Br$_2$CaCl$_4$CsIn (C2) by LDA+U -> unit cell volume 601.2 Å³, number of atoms in the cell 18
ordered Sn$_{0.25}$Si$_{0.75}$ (P$\bar{3}$m1) by PET-OMat-S (machine-learned potential) -> unit cell volume (8 atoms) 191.4 Å³
Re2Co21B6 (Fm-3m) by r²SCAN -> unit cell volume 1118 Å³, number of atoms in the cell 116
LuPdSn$_2$ (P4/nmm) by GGA-PBEsol -> unit cell volume 172.1 Å³, number of formula units Z 2
GaInO$_4$Zn (R3m) by PET-MAD-S 1.6 (machine-learned potential) -> unit cell volume (hexagonal axes, 21 atoms) 244.4 Å³, volume per atom 11.64 Å³
Al$_3$Co$_2$Fe (I4/mmm) by HSE -> unit cell volume 267.9 Å³, number of formula units Z 4
O$_4$ScTa (C2/m) by MACE-MPA-0 (machine-learned potential) -> unit cell volume 337.0 Å³, number of atoms in the cell 24, volume per atom 14.04 Å³
BiRbSeTe (R3m) by mBEEF -> unit cell volume (hexagonal axes, Z = 3) 431.5 Å³
α-quartz GeO$_2$ (P3$_2$21) by PET-OMat-S+D3(BJ) (machine-learned potential) -> unit cell volume (9 atoms) 123.4 Å³
Cs2HgSe (Fm-3m) by HSE -> unit cell volume 661.5 Å³, number of formula units Z 4
ordered InTe$_{0.5}$Se$_{0.5}$ (P3m1) by LDA -> unit cell volume 243.2 Å³, number of atoms in the cell 8
face-centered cubic Ir by GGA-PBE -> unit cell volume (4 atoms) 58.05 Å³
CMo$_4$P (I422) by r²SCAN -> unit cell volume 155.7 Å³, number of formula units Z 2
Ga5N4As (Imm2) by PET-MAD-S 1.6 (machine-learned potential) -> unit cell volume 261.4 Å³, number of formula units Z 2
FLiSrTe (P4/nmm) by HSE -> unit cell volume (Z = 2) 177.1 Å³
CuGe$_2$Sb$_3$ (Cm) by GGA-PBEsol -> unit cell volume (12 atoms) 328.8 Å³, volume per atom 27.40 Å³
GaAlCl4 (I41/a) by r2SCAN+rVV10 -> unit cell volume (24 atoms) 622.3 Å³, volume per atom 25.93 Å³
Be$_3$MgTe$_4$ (P6$_3$mc) by r2SCAN+rVV10 -> unit cell volume (Z = 2) 400.2 Å³
AlAs$_2$Ga (P3m1) by GGA-PBEsol -> unit cell volume 91.22 Å³, number of formula units Z 1, volume per atom 22.81 Å³
wurtzite SiGe (P63mc) by vdW-DF-C09 -> unit cell volume 87.21 Å³, number of formula units Z 2
BeHg$_2$Te$_3$ (Cmc2$_1$) by r²SCAN -> unit cell volume 729.6 Å³, number of atoms in the cell 24, volume per atom 30.40 Å³
ClH$_2$K$_3$ (P$\bar{3}$m1) by vdW-DF3-opt1 -> unit cell volume 144.6 Å³, number of formula units Z 1
AsIn$_2$N (R3m) by GGA-PBEsol -> unit cell volume (hexagonal axes) 254.9 Å³, number of atoms in the cell 12
CsF$_4$KMn (P4/mmm) by PBE+U -> unit cell volume 268.5 Å³, number of formula units Z 2